Compound  Space group  Method  HSE06 main Raman peak position in the region above 50 cm⁻¹ [cm-1]  Raman scattering efficiency of the strongest peak above 50 cm⁻¹ (HSE06) [10⁻⁹ per cm and steradian]  HSE06-calculated total Raman efficiency S$_{tot}$ for shifts above 50 cm⁻¹ without LO lines [10⁻⁹ per cm and steradian]  HSE06 area fraction of the strongest peak in the Raman spectrum [%]  ω$_{max}$(Γ) in HSE06 without LO-TO splitting [cm-1]
ZnInAsO$_{4}$F$_{2}$  Pna2$_{1}$  HSE06  853  72.4  287.2  25  872